DFT results

At the r2SCAN level, a dilute Cu solute in B82-Zr2Al (space group P63/mmc) (remark: it replaces Al; with a chemical potential of -1.16 eV for the replaced atom) shows an impurity solution energy relative to its pure element of 0.14 eV. According to r2SCAN+rVV10, Cs4Ca3InCl12 (space group Im-3m) has a total magnetic moment per atom of 0.0 Bohr magnetons per atom. According to r2SCAN+U, PuUCl6 (space group #148) has an average volume per atom of 31 Å^3/atom. According to r2SCAN, UCsO3Cl (space group #11) has a Pugh's ductility index (B/G) of 1.72, a vl of 2.86 km/s, a transverse acoustic velocity of 1.64 km/s, a Debye sound velocity vD of 1.82 km/s, a θ_Debye of 190 K and a minimum phonon thermal conductivity of 0.42 W/m-K. According to r2SCAN, Cu2Pd7Ca3 (space group #166) has a Pd 4d electron count per atom (filled states) of 9.5, an occupied Pd 4d band center relative to the Fermi level of -2.73 eV, a Cu 3d electron count per atom (filled states) of 9.8 and an occupied Cu 3d band center relative to the Fermi level of -2.39 eV. According to HSE06+D3, LaH2Br (space group #166) ([11-20]–[0001] shear strain: +1.5%) has a theoretical smallest direct gap of 3.546 eV, an elastic strain energy of 0.060 meV/atom and a shear stress σs of 0.076 GPa. At the r2SCAN level, Rh2Sc3Y (space group #26) shows a ρ × λ (worst axis) of 32.2 ×10⁻¹⁶ Ω m². According to PBEsol, SnCaSSe (space group #25) has a ΔEf of -1.3 eV per atom. At the r2SCAN+rVV10 level, ordered Ba0.5Sr0.5S (space group #166) shows a 298 K rms displacement ⟨u_c²⟩^(1/2) of barium atoms of 0.096 Å, an rms displacement of Ba perpendicular to c at 298 K of 0.095 Å, a 298 K rms displacement ⟨u_c²⟩^(1/2) of strontium atoms of 0.093 Å, an rms displacement of Sr perpendicular to c at 298 K of 0.096 Å, a 298 K rms displacement ⟨u_c²⟩^(1/2) of sulfur atoms of 0.098 Å and an rms displacement of S perpendicular to c at 298 K of 0.098 Å. According to r2SCAN, V2TaGe6 (space group #21) has a vanadium site moment of 0.45 μ_B. At the HSE06 level, Cl incorporated on the N site in amorphous AlNO (atomic ratio Al:N:O = 42.9:14.3:42.9) (site average at EF = Ev, μ values from the Cl2 and N2 molecules) (remark: this method failed its lab check in oxides; a learned potential made the glass; the carrier often lies away from the defect) shows a formation energy in charge state +1 of 0.06 eV and a formation energy in charge state 0 of 3.35 eV. According to N12, In3Al2P3As2 (space group R3m) (-3.6% biaxial strain in the (0001) plane) has a theoretical smallest direct gap of 0.629 eV. According to r2SCAN, Y10In3As3 (space group P-62m) has an As NQCC (absolute value) of 38.0 MHz and a frequency of the uppermost As NQR line of 19.6 MHz. According to the study of adsorption in HSE06 (starting from r2SCAN+rVV10's structures), the stannite-type CdCu2GeTe4(102) surface (remark: at this coverage) has a HSE06 adsorption energy of H of -0.27 eV. At the BEEF-vdW level, AlGa6P5As2 (space group #160) (remark: doubtful: it includes the strain energy of another functional's geometry) shows a ΔEf of -0.4 eV per atom. According to r2SCAN, Sc4Ge3 (space group I-43d) (remark: metallic, and in good metals electrons carry most of the heat) has a Pugh's ductility index (B/G) of 1.58, a vl of 5.86 km/s, a transverse acoustic velocity of 3.44 km/s, a Debye sound velocity vD of 3.81 km/s, a θ_Debye of 417 K and a minimum phonon thermal conductivity of 0.96 W/m-K. According to r2SCAN+rVV10, Bi4ZnLa2 (space group #115) has an imaginary part of the interband dielectric function at 0.5 eV of 39, an imaginary part of the interband dielectric function at 0.75 eV of 18, an imaginary part of the interband dielectric function at 1 eV of 10, an imaginary part of the interband dielectric function at 1.25 eV of 9.1, an imaginary part of the interband dielectric function at 1.5 eV of 10 and an imaginary part of the interband dielectric function at 2 eV of 16. According to r2SCAN+U, WCuSr2O6 (space group #139) has an unsigned on-site spin magnetic moment (Cu, w/ SOC) of 0.74 μ_B. At the r2SCAN level, Pd5Te (space group #65) shows a real part of the dielectric constant at a wavelength of 633 nm of -9.2 and an imaginary part of the dielectric constant at a wavelength of 633 nm of 23. At the r2SCAN level, CoGe2 (space group #64) shows an energy below which phonons contribute half of the electrical resistivity at 77 K of 17 meV. At the PET-MAD-S 1.6+D3(BJ) (machine-learned potential) level, ordered InP0.875As0.125 (space group #216) shows a minimum optical phonon frequency ω_min at the Γ point (imaginary modes negative) of 48.66 1/cm, an orientation-averaged phonon thermal conductivity at 300 K of 39.00 W/m-K and a lattice thermal conductivity (κxx + κyy + κzz)/3 at 300 K with one isotope per element of 39.15 W/m-K. At the r2SCAN+rVV10 level, CoFrS2 (space group #71) shows a N(EF) of 0.27 per eV per atom. According to r2SCAN, Fe3ScSi2 (space group #191) has a relative change in magnetic moment per unit volumetric strain, (dM/M)/(dV/V) of 1.23 and a bulk modulus of 150 GPa. At the HISS level, Fe3B (space group #121) (under biaxial strain of -1.2% in the (100) plane) shows a total magnetic moment per atom of 2.0 Bohr magnetons per atom.